First-principles data

HSE06 predicts that C8H14Cl2Cu2N4S2 (P21/c, #14) has a calculated minimum direct band gap of 2.59 eV and a calculated SOC-corrected band gap of 2.57 eV.
r2SCAN predicts that Fe2CrAl (P4/mmm, #123) has an Im ε_inter at ħω = 0.5 eV of 39, an Im ε_inter at ħω = 0.75 eV of 54, an Im ε_inter at ħω = 1 eV of 46, an Im ε_inter at ħω = 1.25 eV of 33, an Im ε_inter at ħω = 1.5 eV of 24 and an Im ε_inter at ħω = 2 eV of 26.
r2SCAN gives Na5PaS5 (C2/m, #12) an electron effective mass mn* (density of states) of 18 m_0, an electron effective density of states (Nc) at 300 K of 1.9e+21 cm^-3, an energy separation to the next conduction band of 0.03 eV, a mh* of 3.0 m_0, an effective hole mass for density of states calculations of 7.1 m_0 and an effective DOS Nv (T = 300 K) of 4.7e+20 cm^-3.
r2SCAN predicts that ordered Ba0.125Sr0.875TiO3 (Pm-3m, #221) has a shortest Ti–O distance of 1.95 Å, a shortest Sr–O distance of 2.73 Å and a shortest Ba–O distance of 2.81 Å.
r2SCAN predicts that YPd7Bi2 (I4/mmm) has an EFG tensor eigenvalue Vzz for Y of -0.73 ×10²¹ V/m², an Y quadrupolar asymmetry parameter ηQ of 0.00, an EFG tensor eigenvalue Vzz for Bi of -19.5 ×10²¹ V/m², a Bi quadrupolar asymmetry parameter ηQ of 0.00, an absolute value of the nuclear quadrupole coupling constant of bismuth of 199 MHz and a highest-frequency Bi NQR line of 33.2 MHz.
r2SCAN gives ZrRh2Pt8 (C2/m, #12) a zirconium site moment of -0.03 Bohr magnetons and a rhodium site moment of 0.62 Bohr magnetons.
r2SCAN predicts that MgTi2Pd8 (C2/m, #12) has a shortest Ti–Pd distance of 2.60 Å and a shortest Mg–Pd distance of 2.70 Å.
r2SCAN gives Cu7O4(TeO4)2(SO4)2 (P-1, #2) a shortest S–O distance of 1.45 Å, a shortest Cu–O distance of 1.77 Å and a shortest Te–O distance of 1.90 Å.